First-principles data

| Compound | Symmetry | Method | Highest principal refractive index at 450 nm |
|---|---|---|---|
| magnesium iodide | P4<sub>2</sub>/mnm, tetragonal | r²SCAN with the gap of HSE06, with independent particles | 2.22 |